orthorhombic PtNiSr2 (Amm2, No. 38)
functional: DFT (r2SCAN)
permittivity at 633 nm (ε1): 2.0
permittivity at 633 nm (ε2): 12

tetragonal BiPt2Y5 (I4/mcm, No. 140)
functional: DFT (r2SCAN)
permittivity at 633 nm (ε1): -1.8
permittivity at 633 nm (ε2): 13